Simulation summary

* AlN glass, Sc_Al: HSE06 (remark: this method missed its lab check in oxides; a learned potential made the glass; only 2 of 6 sites gave a value) std. dev. over sites, vertical level vs. VBM, -1 → 0 0.49 eV
* amorphous Y2O3, Bi on Y's site: HSE06 (remark: this method missed its lab check; a learned potential made the glass) std. dev. over sites, vertical level vs. VBM, +2 → +1 0.40 eV, std. dev. over sites, vertical level vs. VBM, +1 → +2 0.29 eV, std. dev. over sites, vertical level vs. VBM, +1 → 0 0.25 eV, std. dev. over sites, vertical level vs. VBM, 0 → +1 0.27 eV, std. dev. over sites, vertical level vs. VBM, -1 → 0 0.36 eV
* InGaZnO4 glass, Ce_In: HSE06 (remark: this method missed its lab check; a learned potential made the glass) std. dev. over sites, vertical level vs. VBM, 0 → +1 0.28 eV
* amorphous Al2SiO5, As on Al's site: HSE06 (remark: this method missed its lab check; a learned potential made the glass; HSE06 spreads holes too much in silica; often inside a band) std. dev. over sites, vertical level vs. VBM, +1 → +2 0.62 eV
* HfO2 glass, Si_Hf: HSE06 (remark: this method missed its lab check; a learned potential made the glass; only 2 of 6 sites gave a value) std. dev. over sites, vertical level vs. VBM, -1 → 0 0.56 eV
* amorphous GeO2, P on Ge's site: HSE06 (remark: this method missed its lab check; a learned potential made the glass; only 2 of 6 sites gave a value) std. dev. over sites, vertical level vs. VBM, 0 → +1 0.34 eV, std. dev. over sites, vertical level vs. VBM, 0 → -1 0.30 eV
* HfSiO4 glass, Sr_Hf: HSE06 (remark: this method missed its lab check; a learned potential made the glass; only 2 of 6 sites gave a value) std. dev. over sites, vertical level vs. VBM, -2 → -1 0.00 eV
* amorphous Si3N4, V on Si's site: HSE06 (remark: this method missed its lab check in oxides; a learned potential made the glass; only 2 of 6 sites gave a value) std. dev. over sites, vertical level vs. VBM, -2 → -1 0.25 eV
* Al2HfO5 glass, Nb_Hf: HSE06 (remark: this method missed its lab check; a learned potential made the glass) std. dev. over sites, vertical level vs. VBM, +1 → 0 0.27 eV, std. dev. over sites, vertical level vs. VBM, 0 → +1 0.43 eV, std. dev. over sites, vertical level vs. VBM, -1 → 0 0.20 eV
* amorphous TiO2, interstitial Ti: HSE06 (remark: this method missed its lab check; a learned potential made the glass; only 3 of 6 sites gave a value) std. dev. over sites, vertical level vs. VBM, +2 → +3 0.10 eV
* Al2O3 glass, vanadium dopant on an aluminum site: HSE06 (remark: this method missed its lab check; a learned potential made the glass) std. dev. over sites, vertical level vs. VBM, +2 → +1 0.54 eV, std. dev. over sites, vertical level vs. VBM, +1 → 0 0.72 eV, std. dev. over sites, vertical level vs. VBM, 0 → +1 0.47 eV, std. dev. over sites, vertical level vs. VBM, -1 → 0 0.40 eV